Computed values

Compound; Symmetry; Method; Result
TiWS₂Se₂; P3̄m1, #164; vdW-DF-cx; unit cell volume (6 atoms) 113.1 Å³
MgHgS₂; P4̄m2, #115; MS2; "volume of the conventional unit cell 97.16 Å³; number of formula units Z 1"
Tl₂PbBr₄; C2/m, #12; HSE06 hybrid DFT; unit cell volume (Z = 2) 534.1 Å³
AgMgGaTe₃; Cm, #8; r2SCAN meta-GGA; unit cell volume (Z = 2) 382.0 Å³
MgLaNO; P4/mmm, #123; DFT (PBEsol); "unit cell volume (4 atoms) 60.28 Å³; volume per atom 15.07 Å³"
silicon disulfide; P4₂/mnm, #136; r2SCAN meta-GGA; "unit-cell volume 106.5 Å³; number of formula units Z 2"
PbCaRu₂O₆; I4̄2m, #121; DFT (PBE); unit cell volume (Z = 2) 243.2 Å³
strontium superoxide; P2/m, #10; DFT (PBEsol); unit-cell volume (5 atoms) 73.14 Å³